compound; symmetry; method; remark; result
VMnN; I41md; PBE; doubtful; "unit-cell volume 122.7 Å³; number of formula units Z 4; volume per atom 10.23 Å³"
EuIrIn4; Cmcm, #63; r2SCAN; -; unit-cell volume (24 atoms) 568.8 Å³
Ti2WAl3; Cmmm, #65; OFR2; -; cell volume V (Z = 2) 185.4 Å³
GaBNAs; R3m; PET-MAD-S 1.6 (machine-learned potential); -; "volume of the conventional unit cell (hexagonal axes) 152.3 Å³; number of formula units Z 3"
Ag3Au5Al6; Amm2, #38; SevenNet-l3i5 (machine-learned potential); -; "unit cell volume (28 atoms) 480.4 Å³; volume per atom 17.16 Å³"
Pb4S2SeTe; P4mm, #99; SCAN+rVV10; -; "unit cell volume 233.6 Å³; number of formula units Z 1; volume per atom 29.19 Å³"
ordered Sn0.125Si0.375Ge0.5; Pm, #6; PBEsol; -; volume of the conventional unit cell (8 atoms) 184.0 Å³
CuGeAsS; R3m; HSE06; -; "volume of the unit cell (hexagonal axes, Z = 3) 244.0 Å³; volume per atom 20.33 Å³"
C18H12BrN3O3; P-1, #2; HSE06+D3; -; "unit cell volume 771.0 Å³; number of atoms in the cell 74; volume per atom 10.42 Å³"
TiSnO4; I-4m2, #119; rigid-ion Morse (force field); -; "unit-cell volume 147.8 Å³; number of formula units Z 2"
Pt14CuGe; Cmmm, #65; r2SCAN; -; "conventional cell volume 487.0 Å³; number of formula units Z 2"
pyrite-type CdSe2; -; PBEsol; -; unit cell volume (Z = 4) 289.1 Å³
LuAuGe; P63mc, #186; r2SCAN; -; unit-cell volume (6 atoms) 119.6 Å³
CoNi3Al3; Imm2, #44; r2SCAN; -; "unit cell volume 167.8 Å³; number of atoms in the cell 14; volume per atom 11.98 Å³"
D019 Fe3Ge; -; CHGNet 0.3.0 (machine-learned potential); -; "unit cell volume 95.50 Å³; number of atoms in the cell 8"
ordered MgSi0.5Ge0.5Se3; R3, #146; r2SCAN; -; "unit cell volume (hexagonal axes) 656.8 Å³; number of atoms in the cell 30"
BaLaSi2; Cmcm; r2SCAN; -; "cell volume 467.9 Å³; number of atoms in the cell 16"
Sc4AgCu2Zn; R-3m, #166; WC; -; "cell volume V (hexagonal axes, Z = 3) 424.6 Å³; volume per atom 17.69 Å³"
ε-InSe; P-6m2; LDA; -; "unit cell volume (Z = 4) 225.8 Å³; volume per atom 28.23 Å³"
WMn3Ni12; P4/mmm, #123; r2SCAN; -; cell volume (16 atoms) 181.1 Å³
CdMnOF2; I212121, #24; r2SCAN; -; "volume of the unit cell 263.2 Å³; number of atoms in the cell 20"
YInZr2N4; Cmmm, #65; PET-OMat-S (machine-learned potential); -; "unit cell volume 206.7 Å³; number of atoms in the cell 16"
Mg3Cu4Ga; I4/mmm, #139; PBEsol; -; "unit cell volume 229.3 Å³; number of formula units Z 2"
CrFe2S4; P-1; PBEsol; doubtful; "unit cell volume 90.73 Å³; number of atoms in the cell 7"